Computed values

HSE12s run on europium dicarbide [C2/c, No. 15] (remark: other calculations of this phase find no net moment) finished: magnetic moment per formula unit = 7.00 μB
GGA-PBE run on VIr7 [P4/mmm, No. 123] finished: magnetic moment per formula unit = 0.00 μB
r²SCAN+rVV10 run on ErBi2O4Br [P4/mmm, No. 123] (remark: 4f moments left out) finished: magnetic moment per formula unit = 0.00 μB
HSE run on FeAl3O6 [R3, No. 146] finished: magnetic moment per formula unit = 0.00 μB